Calculated properties

Task: estimate the r²SCAN result for orthorhombic Sn₂Cu₄Y₃Si₂ [Immm, orthorhombic].
Answer: energy above the convex hull 17 meV atom⁻¹, energy of cohesion 4.62 eV/atom, DOS at the Fermi level 0.21 per eV per atom, bare Sommerfeld coefficient 5.5 mJ/(mol K²), volumetric mass density 6.60 g/cc and formation energy per atom including spin-orbit coupling -0.642 eV/atom

Task: estimate the PBEsol+DMFT result for HfVSb [I4/mmm] (+0.5% biaxial strain in the (110) plane).
Answer: electronic specific heat coefficient 4.257 mJ/(mol K²)